{"formula": "Ga2CoMo2B2", "sg": "Cmmm", "xc": "a learned potential, quasi-harmonic to first order, on a structure that the potential relaxed and DFT didn't", "mean linear thermal expansion at 300 K by a learned potential [10⁻⁶/K]": 10.0, "mean linear thermal expansion from 300 to 1000 K by a learned potential [10⁻⁶/K]": 11.0, "mean Grüneisen parameter at 300 K by a learned potential": 2.08, "thermal pressure coefficient at 300 K by a learned potential [MPa/K]": 6.20, "thermal expansion along a at 300 K by a learned potential [10⁻⁶/K]": 9.1, "thermal expansion along b at 300 K by a learned potential [10⁻⁶/K]": 10.3}
{"formula": "ZnHg2Tm", "sg": "Fm-3m", "xc": "a learned potential, quasi-harmonic to first order, on a structure that the potential relaxed and DFT didn't", "mean linear thermal expansion at 300 K by a learned potential [10⁻⁶/K]": 22.7, "mean Grüneisen parameter at 300 K by a learned potential": 2.72, "thermal pressure coefficient at 300 K by a learned potential [MPa/K]": 5.42, "thermal expansion along a at 300 K by a learned potential [10⁻⁶/K]": 22.7, "thermal expansion along b at 300 K by a learned potential [10⁻⁶/K]": 22.7, "thermal expansion along c at 300 K by a learned potential [10⁻⁶/K]": 22.7}
{"formula": "Bi2ZnBa2", "sg": "Ibam", "xc": "a learned potential, quasi-harmonic to first order, on a structure that the potential relaxed and DFT didn't", "mean linear thermal expansion at 300 K by a learned potential [10⁻⁶/K]": 16.5, "mean linear thermal expansion from 300 to 1000 K by a learned potential [10⁻⁶/K]": 16.7, "mean Grüneisen parameter at 300 K by a learned potential": 1.49, "thermal pressure coefficient at 300 K by a learned potential [MPa/K]": 1.66, "thermal expansion along a at 300 K by a learned potential [10⁻⁶/K]": 15.6, "thermal expansion along b at 300 K by a learned potential [10⁻⁶/K]": 17.1}
{"formula": "Pd3Tl2Se2", "sg": "R-3m", "xc": "PET-OMAD, quasi-harmonic to first order (on a structure that the potential relaxed and DFT didn't)", "mean linear thermal expansion at 300 K by a learned potential [10⁻⁶/K]": 23.8, "mean Grüneisen parameter at 300 K by a learned potential": 2.21, "thermal expansion along a at 300 K by a learned potential [10⁻⁶/K]": 12.0, "thermal expansion along b at 300 K by a learned potential [10⁻⁶/K]": 12.0, "thermal expansion along c at 300 K by a learned potential [10⁻⁶/K]": 47.3}
{"formula": "PtNbGe", "sg": "Pnma", "xc": "PET-OMAD, quasi-harmonic to first order (on a structure that the potential relaxed and DFT didn't)", "mean linear thermal expansion at 300 K by a learned potential [10⁻⁶/K]": 11.2, "mean Grüneisen parameter at 300 K by a learned potential": 2.49, "thermal expansion along a at 300 K by a learned potential [10⁻⁶/K]": -19.6, "thermal expansion along b at 300 K by a learned potential [10⁻⁶/K]": 41.4, "thermal expansion along c at 300 K by a learned potential [10⁻⁶/K]": 11.8}
{"formula": "Cu2MgPr", "sg": "P63/mmc", "xc": "a learned potential, quasi-harmonic to first order, on a structure that the potential relaxed and DFT didn't", "mean linear thermal expansion at 300 K by a learned potential [10⁻⁶/K]": 15.9, "mean Grüneisen parameter at 300 K by a learned potential": 1.56, "thermal pressure coefficient at 300 K by a learned potential [MPa/K]": 3.16, "thermal expansion along a at 300 K by a learned potential [10⁻⁶/K]": 20.5, "thermal expansion along b at 300 K by a learned potential [10⁻⁶/K]": 20.5, "thermal expansion along c at 300 K by a learned potential [10⁻⁶/K]": 6.7}
{"formula": "ErCdGa3", "sg": "Imma", "xc": "a learned potential, quasi-harmonic to first order, on a structure that the potential relaxed and DFT didn't", "mean linear thermal expansion at 300 K by a learned potential [10⁻⁶/K]": 17.8, "mean Grüneisen parameter at 300 K by a learned potential": 1.88, "thermal pressure coefficient at 300 K by a learned potential [MPa/K]": 3.92, "thermal expansion along a at 300 K by a learned potential [10⁻⁶/K]": 17.1, "thermal expansion along b at 300 K by a learned potential [10⁻⁶/K]": 19.7, "thermal expansion along c at 300 K by a learned potential [10⁻⁶/K]": 16.7}
{"formula": "Rh3GdB2", "sg": "P6/mmm", "xc": "a learned potential, quasi-harmonic to first order, on a structure that the potential relaxed and DFT didn't", "mean linear thermal expansion at 300 K by a learned potential [10⁻⁶/K]": 9.2, "mean Grüneisen parameter at 300 K by a learned potential": 2.20, "thermal pressure coefficient at 300 K by a learned potential [MPa/K]": 6.04, "thermal expansion along a at 300 K by a learned potential [10⁻⁶/K]": 1.4, "thermal expansion along b at 300 K by a learned potential [10⁻⁶/K]": 1.4, "thermal expansion along c at 300 K by a learned potential [10⁻⁶/K]": 24.8}